Calculated properties

According to r2SCAN+U, V₂O₃F (Imma) (evaluated at temperature T = 600 K) has a median speed (heat carriers along the worst direction) of 2.3 km/s and a median lifetime (heat carriers along the worst direction) of 2.3 ps.

According to r2SCAN+rVV10, Sr2MnHfSe5 (Cmc21) (at 600 K) has a median speed (heat carriers along the worst direction) of 1.1 km/s and a median lifetime (heat carriers along the worst direction) of 5.0 ps.

According to r²SCAN, Ce₃AgSiS₇ (P6₃) (evaluated at temperature T = 300 K) has a median speed (heat carriers along the best direction) of 1.7 km/s and a median lifetime (heat carriers along the best direction) of 9.4 ps.

According to r2SCAN+rVV10, BiSe₂ (C2/m) (evaluated at temperature T = 300 K) has a median speed (heat carriers along the worst direction) of 1.1 km/s and a median lifetime (heat carriers along the worst direction) of 17 ps.

At the r2SCAN+rVV10 level, SnBSe3 (P1) (at 300 K) shows a median speed (heat carriers along the worst direction) of 1.1 km/s and a median lifetime (heat carriers along the worst direction) of 18 ps.

According to r2SCAN+U, MnO₂ (P4₂/m) (evaluated at temperature T = 600 K) has a median speed (heat carriers along the worst direction) of 3.0 km/s and a median lifetime (heat carriers along the worst direction) of 31 ps.

At the r2SCAN+rVV10 level, Sr₂Ca₂Sb₂O (I4/mmm) (evaluated at temperature T = 300 K) shows a median speed (heat carriers along the worst direction) of 1.7 km/s and a median lifetime (heat carriers along the worst direction) of 16 ps.

According to r2SCAN+rVV10, TaCl₄ (C2/m) (evaluated at temperature T = 600 K) has a median speed (heat carriers along the worst direction) of 1.0 km/s and a median lifetime (heat carriers along the worst direction) of 4.3 ps.

At the r²SCAN level, Nb₂₁S₈ (I4/m) (evaluated at temperature T = 600 K) shows a median speed (heat carriers along the worst direction) of 2.5 km/s and a median lifetime (heat carriers along the worst direction) of 9.0 ps.

At the r²SCAN level, rosiaite-type PbSb₂O₆ (evaluated at temperature T = 300 K) shows a median speed (heat carriers along the best direction) of 1.8 km/s and a median lifetime (heat carriers along the best direction) of 3.7 ps.

At the r²SCAN level, TaRu3 (P-6m2) (at 600 K) shows a median speed (heat carriers along the worst direction) of 2.4 km/s and a median lifetime (heat carriers along the worst direction) of 6.2 ps.

According to r2SCAN+rVV10, Mo₂Te₃Se (P3m1) (evaluated at temperature T = 600 K) has a median speed (heat carriers along the best direction) of 2.0 km/s and a median lifetime (heat carriers along the best direction) of 15 ps.

According to r²SCAN, Li₂CuO₂ (Immm) (evaluated at temperature T = 300 K) has a median speed (heat carriers along the worst direction) of 2.6 km/s and a median lifetime (heat carriers along the worst direction) of 12 ps.

At the r2SCAN+rVV10 level, InTeBr (P2₁/c) (evaluated at temperature T = 300 K) shows a median speed (heat carriers along the worst direction) of 0.65 km/s and a median lifetime (heat carriers along the worst direction) of 9.7 ps.

According to r2SCAN+rVV10, Au₂SeS (Cm) (evaluated at temperature T = 600 K) has a median speed (heat carriers along the worst direction) of 0.69 km/s and a median lifetime (heat carriers along the worst direction) of 16 ps.

At the r²SCAN level, CuWO4 (P-1) (at 600 K) shows a median speed (heat carriers along the worst direction) of 1.6 km/s and a median lifetime (heat carriers along the worst direction) of 4.1 ps.

At the r²SCAN level, ZrNF (P21/c) (at 600 K) shows a median speed (heat carriers along the worst direction) of 2.7 km/s and a median lifetime (heat carriers along the worst direction) of 2.7 ps.

At the r2SCAN+rVV10 level, RbKZn₂Sb₂ (P3̄m1) (evaluated at temperature T = 300 K) shows a median speed (heat carriers along the worst direction) of 1.5 km/s and a median lifetime (heat carriers along the worst direction) of 16 ps.

According to r2SCAN+U, NiAsO4 (I41md) (at 600 K) has a median speed (heat carriers along the best direction) of 4.0 km/s and a median lifetime (heat carriers along the best direction) of 2.5 ps.

At the r2SCAN+rVV10 level, KPaAs₂ (R3̄m) (evaluated at temperature T = 600 K) shows a median speed (heat carriers along the worst direction) of 1.1 km/s and a median lifetime (heat carriers along the worst direction) of 11 ps.

At the r2SCAN+rVV10 level, WSeS (P3̄m1) (evaluated at temperature T = 300 K) shows a median speed (heat carriers along the worst direction) of 1.3 km/s and a median lifetime (heat carriers along the worst direction) of 130 ps.

At the r²SCAN level, Ba₃Sc₂O₅Te (P4/mmm) (evaluated at temperature T = 600 K) shows a median speed (heat carriers along the best direction) of 2.0 km/s and a median lifetime (heat carriers along the best direction) of 2.9 ps.

According to r2SCAN+rVV10, SiSe₂ (P2₁/c) (evaluated at temperature T = 600 K) has a median speed (heat carriers along the best direction) of 1.4 km/s and a median lifetime (heat carriers along the best direction) of 6.1 ps.

At the r²SCAN level, NaVO₂F₂ (P2₁) (evaluated at temperature T = 300 K) shows a median speed (heat carriers along the worst direction) of 1.8 km/s and a median lifetime (heat carriers along the worst direction) of 2.7 ps.